| Compound | Symmetry | Theory | Result |
|---|---|---|---|
| CaB₆ (calcium boride) | Pm-3m | LDA | volume of the unit cell 68.53 Å³; number of formula units Z 1 |
| HfGeSe₃ | R-3 | r²SCAN+D4 | volume of the unit cell (hexagonal axes) 756.0 Å³; number of formula units Z 6 |
| YAl₂InN₄ | Pmmm | PBEsol | volume of the unit cell 90.32 Å³; number of atoms in the cell 8 |
| TlAgNpCl₆ | P-31c | r²SCAN+rVV10 | volume of the unit cell (18 atoms) 557.3 Å³ |
| perovskite manganese metastannate | Pnma | r²SCAN+U | volume of the unit cell (20 atoms) 229.8 Å³ |
| CoCdB₂ | Amm2 | PBEsol | volume of the unit cell (Z = 2) 85.59 Å³; volume per atom 10.70 Å³ |
| Sc₃Sb₂N₂ | R-3m | r²SCAN | volume of the unit cell (hexagonal axes) 379.7 Å³; number of atoms in the cell 21; volume per atom 18.08 Å³ |
| ordered Ti₀.₅Hf₀.₅S₀.₅Se₁.₅ | P3m1 | rVV10 | volume of the unit cell 140.8 Å³; number of atoms in the cell 6 |
| zinc-blende gallium(III) antimonide | - | optB88-vdW | volume of the unit cell (Z = 4) 243.9 Å³ |
| YBiSe₃ | P2₁/m | r²SCAN+rVV10 | volume of the unit cell (Z = 2) 299.0 Å³; volume per atom 29.90 Å³ |
| S₃O₄Cl₄ | P1 | rev-vdW-DF2 | volume of the unit cell 259.9 Å³; number of atoms in the cell 11; volume per atom 23.63 Å³ |
| K₂Ag₂SnS₄ | P2/c | r²SCAN+rVV10 | volume of the unit cell (18 atoms) 444.4 Å³ |
| Hg₄SSeTe₂ | C2 | r²SCAN | volume of the unit cell 504.5 Å³; number of formula units Z 2 |
| zinc-blende BeS | F-43m | rSCAN | volume of the unit cell 115.4 Å³; number of atoms in the cell 8; volume per atom 14.43 Å³ |
| Fr₂RbPbF₆ | Fm-3m | r²SCAN | volume of the unit cell 940.4 Å³; number of atoms in the cell 40 |
| Ca₂PtAu₃Al₄ | P-4m2 | r²SCAN | volume of the unit cell (10 atoms) 197.6 Å³ |
| Sn₃N₄ (tritin tetranitride) | I-43d | optB88-vdW | volume of the unit cell (Z = 4) 426.7 Å³ |
| Pd8Pt4Te5 | I4/m | r²SCAN | volume of the unit cell (Z = 2) 614.0 Å³; volume per atom 18.06 Å³ |
| RbU2O6 | Cmcm | r²SCAN | volume of the unit cell (Z = 4) 666.7 Å³ |
| Mg₄MnS₅ | C2/m | r²SCAN | volume of the unit cell 352.0 Å³; number of atoms in the cell 20; volume per atom 17.60 Å³ |
| YSc₅Zn₄ | P4/mmm | r²SCAN | volume of the unit cell (10 atoms) 206.2 Å³ |
| MgZnIn4Si2N8 | Amm2 | PBEsol | volume of the unit cell 409.7 Å³; number of atoms in the cell 32 |
| FeAlF₅ | Immm | r²SCAN+U | volume of the unit cell 165.3 Å³; number of formula units Z 2; volume per atom 11.81 Å³ |
| Mg₂CdCuZn₄O₈ | Pm | SevenNet-0 (machine-learned potential) | volume of the unit cell (Z = 1) 204.6 Å³; volume per atom 12.79 Å³ |